DFT results

r2SCAN gives Fe2IrSi (F-43m) a K0 of 235 GPa.
r2SCAN predicts that HfPd2Pt (I4/mmm) has a theoretical band gap of 0.00 eV.